Calculated properties

According to DFT-r2SCAN, Ba2CaY2C3 (P2_1/m) has a cell volume V (48 atoms) of 1472 Å³. At the DFT-r2SCAN level, MgAl2Ge2N4 (P-3m1) shows a unit cell volume (9 atoms) of 112.8 Å³. According to r2SCAN+rVV10, C10H17N3O4 (P21) has a unit cell volume of 546.7 Å³ and a number of atoms in the cell of 68. At the DFT-PBE level, Ta3WC2N2 (Cm) shows a unit cell volume of 176.2 Å³, a number of formula units Z of 2 and a volume per atom of 11.01 Å³. At the DFT-PBE level, ScTaO4 (Pmn21) shows a unit-cell volume of 235.7 Å³ and a number of atoms in the cell of 12. According to r2SCAN+rVV10, CsCuCdCl6 (P312) has a cell volume V of 277.2 Å³ and a number of formula units Z of 1. According to MACE-MPA-0 (machine-learned potential), SrFePtP2 (I-4m2) has a cell volume V (10 atoms) of 183.5 Å³. At the revPBE+D3 level, CaMg2Bi2 (P-3m1) shows a conventional cell volume (5 atoms) of 143.2 Å³.